Calculated properties

When RbInS2 (C2/c, #15) is calculated with RPBE, the ΔEf is -0.93 eV per atom.
We ran MACE-MPA-0 (machine-learned potential) on CsAuHgTe2 (Cmme) and found that its ΔEf is -0.51 eV per atom.